{"formula": "Cs2Pd3S4", "sg": "Fmmm", "xc": "an independent-particle absorption spectrum (r2SCAN+rVV10, shifted to HSE06's gap)", "birefringence Δn at 589 nm": 0.090, "index of refraction at 589 nm": 2.79, "calculated energy of the absorption threshold above the fundamental gap [eV]": 0.14}
{"formula": "ordered Rb0.5Na0.5Br3", "sg": "P2/m", "xc": "an independent-particle absorption spectrum (r2SCAN, shifted to HSE06's gap)", "birefringence Δn at 589 nm": 0.830, "index of refraction at 589 nm": 2.16, "calculated energy of the absorption threshold above the fundamental gap [eV]": 0.15}